At the DFT-LDA level, tetragonal FeGe2 (I4/mcm, No. 140) shows a cell volume of 160.0 Å³ and a number of atoms in the cell of 12.

At the r2SCAN+rVV10 level, monoclinic ordered ZnSn0.5Ge0.5N2 (Pc, No. 7) shows a unit cell volume (16 atoms) of 197.0 Å³.

According to r²SCAN, orthorhombic MoMnP (Pnma, No. 62) has a conventional cell volume of 152.5 Å³, a number of formula units Z of 4 and a volume per atom of 12.71 Å³.

According to PET-OMAD-S (machine-learned potential), orthorhombic AgCuGa2 (Pmm2, No. 25) has a unit cell volume of 60.70 Å³ and a number of formula units Z of 1.

At the PET-OMat-S (machine-learned potential) level, cubic SrHfO3 (Pm-3m, No. 221) shows a conventional cell volume (Z = 1) of 70.86 Å³ and a volume per atom of 14.17 Å³.

At the PBE0 level, C40 CrSi2 (P6222) shows a unit cell volume (9 atoms) of 102.7 Å³.

At the r2SCAN+SOC level, tetragonal Zr2Ti3WC6 (P4/mmm, No. 123) shows a conventional cell volume (12 atoms) of 134.2 Å³ and a volume per atom of 11.18 Å³.

According to GGA-PBE, L21 Pd2TiIn has a unit cell volume (16 atoms) of 269.0 Å³.

According to r²SCAN, orthorhombic CaLaAuSi3 (Fmmm, No. 69) has a volume of the unit cell of 1049 Å³, a number of atoms in the cell of 48 and a volume per atom of 21.86 Å³.

At the r²SCAN level, Li3Pa3USe8 (R-3m) shows a cell volume (hexagonal axes) of 1150 Å³ and a number of formula units Z of 3.

At the r2SCAN+SOC level, orthorhombic HfZr4In (Cmmm, No. 65) shows a volume of the conventional unit cell (12 atoms) of 271.0 Å³ and a volume per atom of 22.58 Å³.

At the r²SCAN level, CaZn2 (Fd-3m) shows a unit cell volume of 471.1 Å³ and a number of atoms in the cell of 24.

According to GGA-PBE, trigonal PbTiCSn (P3m1, No. 156) has a unit cell volume (Z = 1) of 85.90 Å³.

At the r2SCAN+SOC level, cubic In3VSe4 (I-43m, No. 217) shows a cell volume (Z = 2) of 451.7 Å³.

According to GGA-PBEsol, Ga3BP4 (R3m) has a volume of the conventional unit cell (hexagonal axes) of 430.2 Å³ and a number of atoms in the cell of 24.

At the MACE-MPA-0 (machine-learned potential) level, tetragonal V2H (I4_1/amd, No. 141) shows a unit cell volume (24 atoms) of 235.4 Å³.

At the GGA-PBEsol level, triclinic MgGa2S2Se2 (P1, No. 1) shows a volume of the conventional unit cell of 163.7 Å³, a number of atoms in the cell of 7 and a volume per atom of 23.38 Å³.

At the r²SCAN level, Li2GdHfNb20O32 (P1) shows a cell volume (Z = 1) of 721.8 Å³.

At the r²SCAN level, Na7Pd4As (P3m1) shows a unit cell volume of 298.6 Å³, a number of formula units Z of 1 and a volume per atom of 24.88 Å³.

According to GGA-PBEsol, rhombohedral ordered Mg0.5Zn0.5Se (R-3m, No. 166) has a unit cell volume (hexagonal axes, 12 atoms) of 231.6 Å³.

According to EAM (force field), orthorhombic W3Ni2Al4 (C222, No. 21) has a cell volume (18 atoms) of 288.4 Å³.

At the HSE level, Li2HPSe4 (P1) shows a conventional cell volume of 177.2 Å³ and a number of formula units Z of 1.

At the mBEEF level, tetragonal PtNiAl2 (I-4m2, No. 119) shows a unit cell volume (Z = 2) of 103.6 Å³.

According to r²SCAN, Sc4MgPdCu2 (R-3m) has a volume of the conventional unit cell (hexagonal axes) of 445.4 Å³, a number of formula units Z of 3 and a volume per atom of 18.56 Å³.